## orthorhombic Ca6Au5As in Immm
r2SCAN results
field gradient Vzz (As): -0.42 ×10²¹ V/m²
field gradient's asymmetry (As): 0.45
quadrupole coupling size (As): 3.13 MHz
highest NQR line (As): 1.62 MHz

## Ta5P4 in I4/m
r2SCAN results
field gradient Vzz (P): 2.08 ×10²¹ V/m²
field gradient's asymmetry (P): 0.99

## orthorhombic K2BeS2 in Ibam
r2SCAN results
field gradient Vzz (K): -1.44 ×10²¹ V/m²
field gradient's asymmetry (K): 0.19
quadrupole coupling size (K): 2.09 MHz
highest NQR line (K): 1.05 MHz
field gradient Vzz (Be): -0.064 ×10²¹ V/m²
field gradient's asymmetry (Be): 0.64

## monoclinic Pa5Zr in C2/m
r2SCAN results
field gradient Vzz (Zr): 1.85 ×10²¹ V/m²
field gradient's asymmetry (Zr): 0.15
quadrupole coupling size (Zr): 7.89 MHz
highest NQR line (Zr): 2.36 MHz

## orthorhombic BaAu10Sb in Pmmm
r2SCAN results
field gradient Vzz (Ba): 7.36 ×10²¹ V/m²
field gradient's asymmetry (Ba): 0.40
quadrupole coupling size (Ba): 42.0 MHz
highest NQR line (Ba): 21.5 MHz
field gradient Vzz (Sb): -16.1 ×10²¹ V/m²
field gradient's asymmetry (Sb): 0.39

## 6H-perovskite LiBa3Ir2O9
r2SCAN results
field gradient Vzz (Li): 0.025 ×10²¹ V/m²
quadrupole coupling size (Li): 0.024 MHz
highest NQR line (Li): 0.012 MHz

## monoclinic ScHf5P6 in C2/m
r2SCAN results
field gradient Vzz (Sc): -0.14 ×10²¹ V/m²
field gradient's asymmetry (Sc): 0.14
quadrupole coupling size (Sc): 0.752 MHz
highest NQR line (Sc): 0.161 MHz

## monoclinic Hg2In2ZrCl6 in C2/m
r2SCAN+rVV10 results
field gradient Vzz (In): -2.48 ×10²¹ V/m²
field gradient's asymmetry (In): 0.82
quadrupole coupling size (In): 46.3 MHz
highest NQR line (In): 7.29 MHz
field gradient Vzz (Zr): 2.23 ×10²¹ V/m²
field gradient's asymmetry (Zr): 0.62

## tetragonal La2Ag in I4/mcm
r2SCAN results
field gradient Vzz (La): -12.4 ×10²¹ V/m²
field gradient's asymmetry (La): 0.30
quadrupole coupling size (La): 61.6 MHz
highest NQR line (La): 13.1 MHz
field gradient Vzz (Ag): -3.84 ×10²¹ V/m²
field gradient's asymmetry (Ag): 0.00

## Zr4Ti2Ga3C3 in C2/c
r2SCAN results
field gradient Vzz (Ti): 1.48 ×10²¹ V/m²
field gradient's asymmetry (Ti): 0.04
quadrupole coupling size (Ti): 8.81 MHz
highest NQR line (Ti): 1.89 MHz

## monoclinic RbAg2IBr2 in P21/m
r2SCAN+rVV10 results
field gradient Vzz (Rb): 1.93 ×10²¹ V/m²
field gradient's asymmetry (Rb): 0.01
quadrupole coupling size (Rb): 6.24 MHz
highest NQR line (Rb): 3.12 MHz
field gradient Vzz (Ag): 3.16 ×10²¹ V/m²
field gradient's asymmetry (Ag): 0.68

## cubic BaMg3Cu in Pm-3m
r2SCAN results
field gradient Vzz (Ba): 0.00 ×10²¹ V/m²
field gradient Vzz (Mg): -2.88 ×10²¹ V/m²
field gradient's asymmetry (Mg): 0.00
quadrupole coupling size (Mg): 13.9 MHz
highest NQR line (Mg): 4.16 MHz
field gradient Vzz (Cu): 0.00 ×10²¹ V/m²

## monoclinic LiAl2Br8 in C2/m
r2SCAN+rVV10 results
field gradient Vzz (Li): 0.09 ×10²¹ V/m²
field gradient's asymmetry (Li): 0.16
quadrupole coupling size (Li): 0.085 MHz
highest NQR line (Li): 0.043 MHz
field gradient Vzz (Al): 0.49 ×10²¹ V/m²
field gradient's asymmetry (Al): 0.84

## Er5Rh4Ge10 in P4/mbm
r2SCAN results
field gradient Vzz (Rh): -4.17 ×10²¹ V/m²
field gradient's asymmetry (Rh): 0.66

## tetragonal BaZn2Al6 in P4/mmm
r2SCAN results
field gradient Vzz (Ba): 1.26 ×10²¹ V/m²
field gradient's asymmetry (Ba): 0.00
quadrupole coupling size (Ba): 7.18 MHz
highest NQR line (Ba): 3.59 MHz
field gradient Vzz (Zn): -1.82 ×10²¹ V/m²
field gradient's asymmetry (Zn): 0.00

## orthorhombic TaNb5Ru6 in Cmmm
r2SCAN results
field gradient Vzz (Ta): 2.64 ×10²¹ V/m²
field gradient's asymmetry (Ta): 0.37
quadrupole coupling size (Ta): 203 MHz
highest NQR line (Ta): 42.8 MHz

## monoclinic KLuGe2O6 in C2/c
r2SCAN results
field gradient Vzz (K): 1.84 ×10²¹ V/m²
field gradient's asymmetry (K): 0.02
quadrupole coupling size (K): 2.68 MHz
highest NQR line (K): 1.34 MHz
field gradient Vzz (Lu): 12.6 ×10²¹ V/m²
field gradient's asymmetry (Lu): 0.33

## tetragonal ordered MgIn3.75Ga0.25 in P4/mmm
r2SCAN results
field gradient Vzz (Ga): 0.47 ×10²¹ V/m²
field gradient's asymmetry (Ga): 0.00
quadrupole coupling size (Ga): 1.96 MHz
highest NQR line (Ga): 0.981 MHz

## rhombohedral YZrP2 in R-3m
r2SCAN results
field gradient Vzz (Y): 0.58 ×10²¹ V/m²
field gradient's asymmetry (Y): 0.00
field gradient Vzz (Zr): -1.48 ×10²¹ V/m²
field gradient's asymmetry (Zr): 0.00
quadrupole coupling size (Zr): 6.30 MHz
highest NQR line (Zr): 1.89 MHz

## orthorhombic EuZn2Si2O7 in Cmcm
r2SCAN results
field gradient Vzz (Eu): 18.5 ×10²¹ V/m²
field gradient's asymmetry (Eu): 0.31
quadrupole coupling size (Eu): 403 MHz
highest NQR line (Eu): 119 MHz
field gradient Vzz (Zn): 1.55 ×10²¹ V/m²
field gradient's asymmetry (Zn): 0.24

## hexagonal Ru6ZnP4 in P-6m2
r2SCAN results
field gradient Vzz (Zn): 0.46 ×10²¹ V/m²
field gradient's asymmetry (Zn): 0.00
quadrupole coupling size (Zn): 1.36 MHz
highest NQR line (Zn): 0.407 MHz

## LiTlSrCl4 in P21/m
r2SCAN+rVV10 results
field gradient Vzz (Sr): 4.45 ×10²¹ V/m²
field gradient's asymmetry (Sr): 0.60
quadrupole coupling size (Sr): 32.8 MHz
highest NQR line (Sr): 5.31 MHz

## WNi6Pt5 in Immm
r2SCAN results
field gradient Vzz (W): 15.0 ×10²¹ V/m²
field gradient's asymmetry (W): 0.18

## MgAgInSn in Cm
r2SCAN results
field gradient Vzz (In): -8.24 ×10²¹ V/m²
field gradient's asymmetry (In): 0.18
quadrupole coupling size (In): 154 MHz
highest NQR line (In): 25.6 MHz
field gradient Vzz (Sn): 7.33 ×10²¹ V/m²
field gradient's asymmetry (Sn): 0.62